First-principles data

Ni3CuGa (space group Pnma, #62) by r2SCAN → unit cell volume 222.6 Å³, number of formula units Z 4, volume per atom 11.13 Å³
TiMoAl (space group P63/mmc) by HISS → volume of the unit cell (6 atoms) 91.61 Å³, volume per atom 15.27 Å³
pyrite-type PtAs2 by vdW-DF2 → unit cell volume (12 atoms) 249.4 Å³
Hf3Zr3Mo4N6S8Br3F3 (space group P3, #143) by r2SCAN → unit cell volume (30 atoms) 538.8 Å³
skutterudite IrP3 (space group Im-3, #204) by r2SCAN → unit cell volume 520.3 Å³, number of formula units Z 8
L21 ZrPd2Al by EAM (force field) → unit cell volume (Z = 4) 286.4 Å³
LaNiBi2 (space group P4/nmm, #129) by MACE-MPA-0 (machine-learned potential) → volume of the unit cell (8 atoms) 212.8 Å³
TiNb7B8S8 (space group R3m, #160) by r2SCAN → volume of the conventional unit cell (hexagonal axes) 1042 Å³, number of formula units Z 3